r2SCAN meta-GGA predicts that trigonal Cu2Pd6Mg (P-3m1) has a width of the hyperbolic region of 0.00 eV and an average interband dielectric loss factor ε″ over the 800–2500 nm band of 50.
r2SCAN meta-GGA predicts that orthorhombic Al3CoMg (Pnma) has a width of the hyperbolic region of 0.00 eV and an average interband dielectric loss factor ε″ over the 800–2500 nm band of 47.
r2SCAN meta-GGA predicts that Ca4IrGa (C2/c) has a width of the hyperbolic region of 0.00 eV and an average interband dielectric loss factor ε″ over the 800–2500 nm band of 38.
r2SCAN meta-GGA predicts that Ca3Cu9Ga2 (Immm) has a width of the hyperbolic region of 0.00 eV and an average interband dielectric loss factor ε″ over the 800–2500 nm band of 34.
r2SCAN meta-GGA gives orthorhombic W3NbTa4 (Pmmm) a width of the hyperbolic region of 0.00 eV and an average interband dielectric loss factor ε″ over the 800–2500 nm band of 22.
r2SCAN meta-GGA predicts that monoclinic Ga2InAg (C2/m) has a width of the hyperbolic region of 0.00 eV and an average interband dielectric loss factor ε″ over the 800–2500 nm band of 52.
r2SCAN meta-GGA predicts that orthorhombic Ga4AgMg3 (Immm) has a width of the hyperbolic region of 0.00 eV and an average interband dielectric loss factor ε″ over the 800–2500 nm band of 56.
r2SCAN meta-GGA predicts that rutile TaO2 has a width of the hyperbolic region of 1.93 eV and an average interband dielectric loss factor ε″ over the 800–2500 nm band of 0.85.
r2SCAN meta-GGA gives hexagonal Cu2Rh3Ba (P6/mmm) a width of the hyperbolic region of 0.00 eV and an average interband dielectric loss factor ε″ over the 800–2500 nm band of 50.
r2SCAN meta-GGA predicts that tetragonal ZnZrMg (I4mm) has a width of the hyperbolic region of 0.00 eV and an average interband dielectric loss factor ε″ over the 800–2500 nm band of 36.
r2SCAN meta-GGA gives tetragonal ZnCu2MgLa (I-4m2) a width of the hyperbolic region of 0.00 eV and an average interband dielectric loss factor ε″ over the 800–2500 nm band of 40.
r2SCAN+rVV10 gives monoclinic Bi2Pd4Sr3 (C2/m) a width of the hyperbolic region of 0.36 eV and an average interband dielectric loss factor ε″ over the 800–2500 nm band of 19.
r2SCAN meta-GGA gives trigonal Au2Mg7 (P-3m1) a width of the hyperbolic region of 0.00 eV and an average interband dielectric loss factor ε″ over the 800–2500 nm band of 55.
r2SCAN meta-GGA gives monoclinic Mo4W2V5 (C2/m) a width of the hyperbolic region of 0.00 eV and an average interband dielectric loss factor ε″ over the 800–2500 nm band of 43.
r2SCAN meta-GGA predicts that tetragonal GaCu2Y3 (P4/mmm) has a width of the hyperbolic region of 0.00 eV and an average interband dielectric loss factor ε″ over the 800–2500 nm band of 32.
r2SCAN meta-GGA predicts that tetragonal Zn4Au3CuSr2 (P-4m2) has a width of the hyperbolic region of 0.00 eV and an average interband dielectric loss factor ε″ over the 800–2500 nm band of 36.